First-principles data

GGA-PBE predicts that Ta2WCN2 (Pm, monoclinic) has a volume of the conventional unit cell (6 atoms) of 68.68 Å³ and a volume per atom of 11.45 Å³.
vdW-DF2 predicts that Tl2PtF6 (Fm-3m, cubic) has a unit cell volume of 694.1 Å³ and a number of atoms in the cell of 36.
MACE-MPA-0 (machine-learned potential) predicts that Nb2Mo (I4/mmm) has a cell volume V of 103.4 Å³ and a number of formula units Z of 2.
vdW-DF-cx predicts that LaPtP (I41md) has a volume of the unit cell of 252.1 Å³, a number of atoms in the cell of 12 and a volume per atom of 21.01 Å³.
r²SCAN+D3(BJ) gives Sc6Cd5Si (Cmmm) a unit-cell volume (Z = 2) of 494.5 Å³ and a volume per atom of 20.61 Å³.
r²SCAN gives SrCdSiS4 (Ama2, orthorhombic) a cell volume of 677.0 Å³ and a number of formula units Z of 4.
GGA-PBE predicts that Co2MoSi3 (Pmc21) has a volume of the conventional unit cell (Z = 2) of 154.6 Å³ and a volume per atom of 12.88 Å³.
r²SCAN predicts that SiSSe (Cc, monoclinic) has a unit-cell volume of 293.6 Å³, a number of formula units Z of 4 and a volume per atom of 24.47 Å³.
rMS-RPBEl predicts that Rb2LiIrCl6 (I4/m, tetragonal) (remark: doubtful) has a unit cell volume of 538.9 Å³ and a number of atoms in the cell of 20.
r²SCAN predicts that Lu4SnC2As (P-6m2) has a unit cell volume (Z = 1) of 156.4 Å³.
r²SCAN gives BaPd2Al2 (I4/mmm, tetragonal) a unit-cell volume of 226.5 Å³ and a number of formula units Z of 2.
PET-OMAD-S+D3(BJ) (machine-learned potential) predicts that lithium phosphide (Pm-3n, cubic) has a unit cell volume of 96.40 Å³ and a number of formula units Z of 2.
r²SCAN+rVV10 gives Li8Zn2As2Se3 (R-3m, rhombohedral) a unit-cell volume (hexagonal axes, Z = 3) of 788.4 Å³.
SevenNet-l3i5 (machine-learned potential) predicts that CuCr4VS8 (F-43m) (remark: not the ground state) has a conventional cell volume (Z = 4) of 995.8 Å³.
PET-MAD-S 1.6 (machine-learned potential) predicts that InGaSbAs (P4/nmm, tetragonal) has a unit cell volume of 187.3 Å³ and a number of formula units Z of 2.
GGA-PBEsol gives calcite-type vanadium borate a cell volume V (hexagonal axes) of 263.1 Å³ and a number of formula units Z of 6.